Simulation summary

| Formula | Symmetry | System | experiment | Functional | Remark | Result |
|---|---|---|---|---|---|---|
| Hf4PdGa3 intermetallic | Pmm2, No. 25 | - | - | r2SCAN | - | mean Bader atomic volume of hafnium 15.7 Å³; mean Bader atomic volume of palladium 23.8 Å³; mean Bader atomic volume of gallium 20.8 Å³ |
| BaFeRuO6 | P312 | - | - | r2SCAN+U | - | Ru–O nearest-neighbor distance 1.88 Å; Fe–O nearest-neighbor distance 1.98 Å; Ba–O nearest-neighbor distance 2.73 Å |
| Sr3Ni2Cu2Sb4 (strontium nickel copper antimonide) | P-3m1, No. 164 | - | - | r2SCAN+rVV10 | - | interband imaginary permittivity ε″ at 0.5 eV 17; interband imaginary permittivity ε″ at 0.75 eV 14; interband imaginary permittivity ε″ at 1 eV 9.2; interband imaginary permittivity ε″ at 1.25 eV 13; interband imaginary permittivity ε″ at 1.5 eV 11; interband imaginary permittivity ε″ at 2 eV 7.8 |
| CuAlAsO | P4/nmm, No. 129 | - | - | r2SCAN | - | principal EFG component Vzz at the Cu site 0.96 ×10²¹ V/m²; quadrupole asymmetry parameter for copper 0.00; magnitude of the Cu quadrupole coupling constant 5.11 MHz; highest pure quadrupole resonance frequency of copper 2.56 MHz; principal EFG component Vzz at the Al site 2.29 ×10²¹ V/m²; quadrupole asymmetry parameter for aluminum 0.00 |
| Sc2SiO5 (scandium monosilicate) | I41/amd, No. 141 | 300 K | - | r2SCAN | - | phonon frequency below which 50% of the heat is carried 106 cm⁻¹; phonon frequency below which 90% of the heat is carried 253 cm⁻¹ |
| YHfB4 (yttrium hafnium boride) | P6/mmm, No. 191 | - | - | r2SCAN | - | color coordinate L* 69; a* -2; CIE b* -6; C*ab 7 |
| ZnSb2F12 | P-1 | - | - | r2SCAN+rVV10 | - | mean Bader atomic volume of zinc 8.4 Å³; mean Bader atomic volume of antimony 8.3 Å³; mean Bader atomic volume of fluorine 13.8 Å³ |
| HfNiP (hafnium nickel phosphide) | P63/mmc, No. 194 | - | - | r2SCAN | - | 5d-projected electron count per Hf site in the occupied bands 3.2; centre of gravity of the occupied Hf 5d states with respect to the Fermi energy -3.13 eV; 3d-projected electron count per Ni site in the occupied bands 8.8; centre of gravity of the occupied Ni 3d states with respect to the Fermi energy -2.82 eV; 3p-projected electron count per P site in the occupied bands 3.8; centre of gravity of the occupied P 3p states with respect to the Fermi energy -5.06 eV |
| NaSrRuO4 | I4mm | - | - | r2SCAN | - | electron effective mass m* 0.26 m_e |
| film of Ni(001) on TaN-terminated ε-TaN-structured TaN(11−21) | - | - | - | r2SCAN+rVV10 | - | interfacial work of separation 3.57 J m⁻²; min(W_sep, 2γ_metal) 3.57 J m⁻²; Young contact angle θY 77 deg; vertical distance across the interface 1.82 Å |
| Sc4MgIr3 intermetallic | R-3m, No. 166 | - | - | r2SCAN | - | (ρλ)_max (worst transport axis) 22.0 ×10⁻¹⁶ Ω m² |
| CsCoF3 | C2/m | at 300 K | - | r2SCAN+U | - | phonon frequency at 50% of cumulative κ_lat (grain size 100 nm) 46 cm⁻¹; phonon frequency at 90% of cumulative κ_lat (grain size 100 nm) 197 cm⁻¹ |
| Mo3Ga(110) (Pm-3n) grown on BaTiO3(010) (Amm2) | - | - | - | r2SCAN+rVV10 | - | smallest cross-interface atomic separation 1.90 Å; potential step due to the interface dipole 0.10 eV |
| AgCuInCl6 (silver copper indium chloride) | C2, No. 5 | - | - | r2SCAN shifted to the HSE06 gap | - | n (E ∥ b, λ = 589 nm) 2.40; refractive index nearly perpendicular to (100) at a wavelength of 589 nm 2.65; principal index of refraction at λ = 589 nm with vibration direction 8° from c 2.86 |
| pre-perovskite PbTiO3 | I4/m | Cl on O's site, site 8h at 0.26 0.55 0 | - | HSE06 | - | (0/+) defect level above the top of the valence band 2.78 eV; (0/+) defect level below the bottom of the conduction band 0.73 eV |
| ordered Zr0.25Hf0.75Si0.75Ge0.25 | Pm, No. 6 | - | - | revTPSS | doubtful: it includes the strain energy of another functional's geometry | ΔEf -0.93 eV/atom |
| TaW3 intermetallic | Cmmm, No. 65 | - | - | r2SCAN | - | elastic modulus c44 147 GPa; elastic modulus c55 132 GPa; elastic modulus c66 107 GPa |
| B3 lithium chloride | - | Pb_Li, 1-in-27 replacement | undoped LiCl (NaCl structure, Fm-3m): band gap = 9.5 eV (approximate value) | PBEsol | - | calculated largest gap near EF 3.782 eV; calculated HOMO-LUMO gap 0.000 eV |
| LiTlUS3 (lithium thallium uranium sulfide) | Cmcm, No. 63 | - | - | r2SCAN | - | average Li Bader charge 0.87 e; average Tl Bader charge 0.66 e; average U Bader charge 2.11 e; average S Bader charge -1.22 e |
| C15 TiCo2 | Fd-3m, No. 227 | - | - | r2SCAN with spin–orbit coupling | - | orbital moment per Ti atom (M ∥ a) -0.028 μ_B; orbital moment per Co atom (M ∥ a) 0.070 μ_B |
| CuMg2GaSe4 | I-42m | Se vacancy | - | DD-RSH-CAM | - | (0/2+) defect level above the top of the valence band 1.42 eV; (0/2+) defect level below the bottom of the conduction band 1.63 eV |
| Tl2CuHgCl6 (thallium copper mercury chloride) | C2/m, No. 12 | - | - | r2SCAN+rVV10 shifted to the HSE06 gap | - | calculated absorption threshold measured from the band-gap energy 0.02 eV; E_onset (direct absorption, α = 10/μm) 2.47 eV; α_direct at λ = 589 nm 0.00 per μm; ideal solar cell efficiency η (thickness L = 0.5 μm, direct absorption) 12.6 % |
| KIrO3 (potassium iridium oxide) | Pn-3, No. 201 | - | - | r2SCAN | - | Ir–O nearest-neighbor distance 1.93 Å; K–O nearest-neighbor distance 2.60 Å |
| Ti4MoRu3 intermetallic | P4/mmm, No. 123 | - | - | r2SCAN | - | 3d-projected electron count per Ti site in the occupied bands 2.8; centre of gravity of the occupied Ti 3d states with respect to the Fermi energy -2.22 eV; 4d-projected electron count per Mo site in the occupied bands 5.5; centre of gravity of the occupied Mo 4d states with respect to the Fermi energy -1.88 eV; 4d-projected electron count per Ru site in the occupied bands 7.4; centre of gravity of the occupied Ru 4d states with respect to the Fermi energy -2.75 eV |